r2SCAN run on orthorhombic Fe2RhPd3 [Cmmm] finished: formation energy = -0.12 eV per atom
r2SCAN shifted to the HSE06 gap run on tetragonal PbBi2Nb2O9 [I4/mmm] finished: refractive index at 589 nm (across c) = 2.56, refractive index at 589 nm (along c) = 2.48
r2SCAN run on Zr2FeCo3 [P63/mmc] finished: field gradient Vzz (Co) = 2.48 ×10²¹ V/m², field gradient's asymmetry (Co) = 0.91, quadrupole coupling size (Co) = 25.2 MHz, highest NQR line (Co) = 4.92 MHz
r2SCAN run on triclinic CuSbO3F [P-1] finished: volume = 12.1 Å³ per atom
r2SCAN run on orthorhombic InGaAl2P4 [Amm2] finished: lattice constant a = 3.943 Å, lattice constant b = 7.903 Å, lattice constant c = 11.14 Å, density = 3.466 g/cm³, mean distance to the nearest neighbour = 2.387 Å, mean distance from Al to its 4 nearest neighbours = 2.381 Å
r2SCAN run on tetragonal Hf4RhZn [P4/mmm] finished: states at the Fermi level per eV per atom of its element (Hf 5d) = 0.52, states at the Fermi level per eV per atom of its element (Rh 4d) = 0.52, states at the Fermi level per eV per atom of its element (Zn 3d) = 0.011
r2SCAN run on orthorhombic Y5Fe2In4 [Pbam] finished: magnetic moment = 0.00 μB per atom
r2SCAN+U ΔSCF, scaled to measurement run on Li2SrSiO4 [P3121] finished: estimated energy of Ce³⁺'s lowest 4f-5d absorption = 3.30 eV
r2SCAN+rVV10 run on triclinic C18H14N2O6 [P-1] finished: energy above hull = 337 meV/atom, cohesive energy = 5.14 eV/atom, density = 1.57 g/cm³
r2SCAN+SOC run on hexagonal Au2Cu3In(10-10) [P-62m], 8.5 Å film (remark: doubtful: it includes the strain energy of another functional's geometry) finished: surface energy = 1.08 J/m²
r2SCAN run on monoclinic InGaAl2O6(20-1) [Cm] finished: surface energy = 1.09 J/m²
r2SCAN run on monoclinic Mn4Ni4GeSi3 [Pm] finished: electrons per atom (filled shells, Ge 4p) = 3.3, band centre from the Fermi level (filled shells, Ge 4p) = -4.22 eV, electrons per atom (filled shells, Si 3p) = 3.3, band centre from the Fermi level (filled shells, Si 3p) = -4.35 eV
r2SCAN run on Zr2Pd4ZnAl [P-3m1] finished: states at the Fermi level = 0.61 per eV per atom
HSE06@PBE run on scheelite-type BaWO4, -2.25% biaxial strain in the (001) plane finished: calculated smallest direct gap = 6.604 eV
r2SCAN run on tetragonal RbTlPbF4 [I4mm] finished: mean Bader charge (Rb) = 0.91 e, mean Bader charge (Tl) = 0.78 e, mean Bader charge (Pb) = 1.51 e, mean Bader charge (F) = -0.80 e
r2SCAN run on tetragonal Cu5Au4 [I4/mmm] finished: nearest neighbours (Cu–Au) = 2.58 Å, nearest neighbours (Cu–Cu) = 2.62 Å
r2SCAN+rVV10 run on monoclinic TlIn3Br8 [C2/m] finished: energy above hull = 65 meV/atom, cohesive energy = 2.74 eV/atom, density = 4.47 g/cm³, formation energy with spin-orbit coupling = -0.880 eV/atom
r2SCAN run on orthorhombic CeIr2B2 [Fddd] finished: interband ε2 (3 eV) = 18, interband ε2 (5 eV) = 8.6
r2SCAN+rVV10 run on rhombohedral LiNbBr6 [R-3] finished: formation energy = -1.16 eV per atom
HSE06 run on MgScCl4 [P2/m] finished: calculated band gap = 1.66 eV
r2SCAN run on tetragonal Ti2MnAg [P4/mmm] finished: states at the Fermi level = 0.65 per eV per atom
r2SCAN run on orthorhombic PdRhIrS4 [Imma] finished: nearest neighbours (Pd–S) = 2.35 Å, nearest neighbours (Ir–S) = 2.36 Å, nearest neighbours (Rh–S) = 2.37 Å
r2SCAN run on ScHf3 [Pmmn] finished: states at the Fermi level = 0.68 per eV per atom
r2SCAN run on Mg2AgIn [P4/mmm] finished: width of hyperbolic range = 0.00 eV, mean interband ε2 from 800 to 2500 nm = 52